At the r²SCAN+rVV10 level, Ti2Se3S (space group P-3m1) shows a formation energy relative to the convex hull of 4 meV per atom, a cohesive energy of 4.86 eV/atom, a DOS at the Fermi level of 0.14 per eV per atom, a bare electronic specific heat coefficient γ of 1.98 mJ/(mol K²) and a D_calc of 4.72 g/cc.
According to r²SCAN, monoclinic HfPd8Ga2 (space group C2/m, monoclinic) has a formation energy relative to the convex hull of 77 meV per atom, a cohesive energy of 4.69 eV/atom, a DOS at the Fermi level of 0.43 per eV per atom, a bare electronic specific heat coefficient γ of 11.2 mJ/(mol K²), a D_calc of 11.59 g/cc and a formation energy with SOC of -0.610 eV/atom.
At the r²SCAN level, TlSr2Cu2AmO7 (space group Pmm2) shows a formation energy relative to the convex hull of 29 meV per atom, a cohesive energy of 4.74 eV/atom, a DOS at the Fermi level of 0.10 per eV per atom, a bare electronic specific heat coefficient γ of 3.0 mJ/(mol K²), a D_calc of 8.09 g/cc and a formation energy with SOC of -2.006 eV/atom.
At the r²SCAN level, monoclinic BaNiHfS3 (space group P2_1/m, monoclinic) shows a formation energy relative to the convex hull of 81 meV per atom, a cohesive energy of 5.35 eV/atom, a DOS at the Fermi level of 0.14 per eV per atom, a bare electronic specific heat coefficient γ of 1.98 mJ/(mol K²), a D_calc of 6.09 g/cc and a formation energy with SOC of -1.700 eV/atom.
At the r²SCAN level, orthorhombic Zr3Zn5 (space group Cmmm, orthorhombic) shows a formation energy relative to the convex hull of 106 meV per atom, a cohesive energy of 3.31 eV/atom, a DOS at the Fermi level of 0.38 per eV per atom, a bare electronic specific heat coefficient γ of 7.20 mJ/(mol K²) and a D_calc of 7.16 g/cc.
At the r²SCAN+rVV10 level, RbTl3Pu2Se6 (space group C2/m) shows a formation energy relative to the convex hull of 53 meV per atom, a cohesive energy of 3.78 eV/atom, a DOS at the Fermi level of 0.28 per eV per atom, a bare electronic specific heat coefficient γ of 7.8 mJ/(mol K²), a D_calc of 7.54 g/cc and a formation energy with SOC of -1.118 eV/atom.
According to r²SCAN, Sc5NpN6 (space group C2/m) has a formation energy relative to the convex hull of 32 meV per atom, a cohesive energy of 6.48 eV/atom, a DOS at the Fermi level of 0.18 per eV per atom, a bare electronic specific heat coefficient γ of 5.0 mJ/(mol K²), a D_calc of 6.28 g/cc and a formation energy with SOC of -2.049 eV/atom.
According to r²SCAN+rVV10, monoclinic Ba3GaI2 (space group C2/m, monoclinic) has a formation energy relative to the convex hull of 39 meV per atom, a cohesive energy of 3.33 eV/atom, a DOS at the Fermi level of 0.36 per eV per atom, a bare electronic specific heat coefficient γ of 5.04 mJ/(mol K²), a D_calc of 4.66 g/cc and a formation energy with SOC of -1.221 eV/atom.
At the r²SCAN level, Pt2Zn3Al (space group Fd-3m) shows a formation energy relative to the convex hull of 49 meV per atom, a cohesive energy of 3.84 eV/atom, a DOS at the Fermi level of 0.31 per eV per atom, a bare electronic specific heat coefficient γ of 4.38 mJ/(mol K²), a D_calc of 11.1 g/cc and a formation energy with SOC of -0.596 eV/atom.
At the r²SCAN level, cubic AgTi4Se8 (space group F-43m, cubic) shows a formation energy relative to the convex hull of 47 meV per atom, a cohesive energy of 4.37 eV/atom, a DOS at the Fermi level of 0.22 per eV per atom, a bare electronic specific heat coefficient γ of 6.8 mJ/(mol K²) and a D_calc of 5.14 g/cc.
At the r²SCAN+rVV10 level, monoclinic Y6Sb3AsS2 (space group C2/m, monoclinic) shows a formation energy relative to the convex hull of 38 meV per atom, a cohesive energy of 5.39 eV/atom, a DOS at the Fermi level of 0.29 per eV per atom, a bare electronic specific heat coefficient γ of 8.3 mJ/(mol K²), a D_calc of 5.59 g/cc and a formation energy with SOC of -1.752 eV/atom.
According to r²SCAN, monoclinic Ca4Rh2Zn3 (space group C2/m, monoclinic) has a formation energy relative to the convex hull of 16 meV per atom, a cohesive energy of 3.03 eV/atom, a DOS at the Fermi level of 0.50 per eV per atom, a bare electronic specific heat coefficient γ of 10.62 mJ/(mol K²) and a D_calc of 4.46 g/cc.
According to r²SCAN, tetragonal Sc5ZnAl4 (space group P4/mmm, tetragonal) has a formation energy relative to the convex hull of 3 meV per atom, a cohesive energy of 4.06 eV/atom, a DOS at the Fermi level of 0.44 per eV per atom, a bare electronic specific heat coefficient γ of 10.5 mJ/(mol K²) and a D_calc of 3.47 g/cc.
According to r²SCAN+rVV10, orthorhombic CuHfSnS3 (space group Pmma, orthorhombic) has a formation energy relative to the convex hull of 106 meV per atom, a cohesive energy of 4.90 eV/atom, a DOS at the Fermi level of 0.21 per eV per atom, a bare electronic specific heat coefficient γ of 2.94 mJ/(mol K²), a D_calc of 5.99 g/cc and a formation energy with SOC of -0.976 eV/atom.
At the r²SCAN level, monoclinic Mg5Zn2 (space group C2/c, monoclinic) shows a formation energy relative to the convex hull of 37 meV per atom, a cohesive energy of 1.68 eV/atom, a DOS at the Fermi level of 0.37 per eV per atom, a bare electronic specific heat coefficient γ of 6.09 mJ/(mol K²) and a D_calc of 2.96 g/cc.
According to r²SCAN, antiperovskite Nd3AlC has a formation energy relative to the convex hull of 9 meV per atom, a DOS at the Fermi level of 0.35 per eV per atom, a bare electronic specific heat coefficient γ of 4.10 mJ/(mol K²) and a D_calc of 5.90 g/cc.
According to r²SCAN, La6GaSn2 (space group P-62m) has a formation energy relative to the convex hull of 0.0 meV per atom, a cohesive energy of 4.34 eV/atom, a DOS at the Fermi level of 0.69 per eV per atom, a bare electronic specific heat coefficient γ of 14.67 mJ/(mol K²), a D_calc of 6.27 g/cc and a formation energy with SOC of -0.687 eV/atom.
According to r²SCAN, monoclinic MgAu2Sn (space group Pm, monoclinic) has a formation energy relative to the convex hull of 73 meV per atom, a cohesive energy of 3.28 eV/atom, a DOS at the Fermi level of 0.34 per eV per atom, a bare electronic specific heat coefficient γ of 3.20 mJ/(mol K²), a D_calc of 11.04 g/cc and a formation energy with SOC of -0.328 eV/atom.
At the r²SCAN level, tetragonal Sc2Sb (space group P4/nmm, tetragonal) shows a formation energy relative to the convex hull of 0.0 meV per atom, a cohesive energy of 4.43 eV/atom, a DOS at the Fermi level of 0.62 per eV per atom, a bare electronic specific heat coefficient γ of 4.41 mJ/(mol K²), a D_calc of 5.04 g/cc and a formation energy with SOC of -0.898 eV/atom.
According to r²SCAN+U+rVV10, CsAg4Mn3Cl12 (space group R32) has a formation energy relative to the convex hull of 98 meV per atom, a DOS at the Fermi level of 0.46 per eV per atom, a bare electronic specific heat coefficient γ of 21.6 mJ/(mol K²) and a D_calc of 3.64 g/cc.
According to r²SCAN, tetragonal RuPdGa2 (space group P4/mmm, tetragonal) has a formation energy relative to the convex hull of 21 meV per atom, a cohesive energy of 4.53 eV/atom, a DOS at the Fermi level of 0.22 per eV per atom, a bare electronic specific heat coefficient γ of 2.12 mJ/(mol K²) and a D_calc of 10.34 g/cc.
According to r²SCAN, Ni4Ir2Pt3 (space group C2/m) has a formation energy relative to the convex hull of 63 meV per atom, a cohesive energy of 5.57 eV/atom, a DOS at the Fermi level of 0.96 per eV per atom, a bare electronic specific heat coefficient γ of 20.25 mJ/(mol K²), a D_calc of 16.75 g/cc and a formation energy with SOC of -0.031 eV/atom.
According to r²SCAN, tetragonal La2Ni3RuGa4 (space group P-4m2, tetragonal) has a formation energy relative to the convex hull of 1 meV per atom, a cohesive energy of 4.51 eV/atom, a DOS at the Fermi level of 0.54 per eV per atom, a bare electronic specific heat coefficient γ of 12.8 mJ/(mol K²) and a D_calc of 7.85 g/cc.
At the r²SCAN level, orthorhombic Y4GeSe3 (space group Cmmm, orthorhombic) shows a formation energy relative to the convex hull of 7 meV per atom, a cohesive energy of 5.37 eV/atom, a DOS at the Fermi level of 0.33 per eV per atom, a bare electronic specific heat coefficient γ of 6.24 mJ/(mol K²) and a D_calc of 5.64 g/cc.
According to r²SCAN, monoclinic Ta2Nb5Mo4 (space group C2/m, monoclinic) has a formation energy relative to the convex hull of 0.0 meV per atom, a cohesive energy of 6.55 eV/atom, a DOS at the Fermi level of 0.79 per eV per atom, a bare electronic specific heat coefficient γ of 20.6 mJ/(mol K²), a D_calc of 10.74 g/cc and a formation energy with SOC of -0.129 eV/atom.
According to r²SCAN, hexagonal MgNi2Si (space group P6_3/mmc, hexagonal) has a formation energy relative to the convex hull of 83 meV per atom, a cohesive energy of 4.34 eV/atom, a DOS at the Fermi level of 0.54 per eV per atom, a bare electronic specific heat coefficient γ of 5.12 mJ/(mol K²) and a D_calc of 5.35 g/cc.
According to r²SCAN, monoclinic ScZrPd3 (space group C2/m, monoclinic) has a formation energy relative to the convex hull of 76 meV per atom, a cohesive energy of 5.17 eV/atom, a DOS at the Fermi level of 0.49 per eV per atom, a bare electronic specific heat coefficient γ of 5.80 mJ/(mol K²) and a D_calc of 8.72 g/cc.
At the r²SCAN level, hexagonal LaMg3Pd2 (space group P6/mmm, hexagonal) shows a formation energy relative to the convex hull of 20 meV per atom, a cohesive energy of 3.46 eV/atom, a DOS at the Fermi level of 0.62 per eV per atom, a bare electronic specific heat coefficient γ of 8.76 mJ/(mol K²) and a D_calc of 5.51 g/cc.
At the r²SCAN level, rhombohedral LaPd2Sb (space group R-3m, rhombohedral) shows a formation energy relative to the convex hull of 106 meV per atom, a cohesive energy of 4.59 eV/atom, a DOS at the Fermi level of 0.35 per eV per atom, a bare electronic specific heat coefficient γ of 3.28 mJ/(mol K²), a D_calc of 8.77 g/cc and a formation energy with SOC of -0.917 eV/atom.
At the r²SCAN level, orthorhombic Ba4PdCu3 (space group Pmm2, orthorhombic) shows a formation energy relative to the convex hull of 54 meV per atom, a cohesive energy of 3.13 eV/atom, a DOS at the Fermi level of 0.75 per eV per atom, a bare electronic specific heat coefficient γ of 14.16 mJ/(mol K²) and a D_calc of 5.42 g/cc.
According to r²SCAN, hexagonal ZrVB4 (space group P6/mmm, hexagonal) has a formation energy relative to the convex hull of 46 meV per atom, a cohesive energy of 6.73 eV/atom, a DOS at the Fermi level of 0.30 per eV per atom, a bare electronic specific heat coefficient γ of 4.26 mJ/(mol K²) and a D_calc of 5.71 g/cc.
At the r²SCAN level, hexagonal YHf2Zn6 (space group P6/mmm, hexagonal) shows a formation energy relative to the convex hull of 40 meV per atom, a cohesive energy of 3.16 eV/atom, a DOS at the Fermi level of 0.45 per eV per atom, a bare electronic specific heat coefficient γ of 9.54 mJ/(mol K²), a D_calc of 8.87 g/cc and a formation energy with SOC of -0.302 eV/atom.